Simulation summary

We ran r2SCAN+rVV10 on CaSb2O4 in C2/m and found that its compression modulus is 33 GPa. We ran r2SCAN on Be3CdSeTe3 in R3m, No. 160 and found that its lowest optical phonon frequency at Γ (imaginary shown as negative) is 33.78 cm⁻¹, its average electronic part of the relative permittivity is 6.905 and its zero-frequency electronic refractive index (directional average) is 2.628.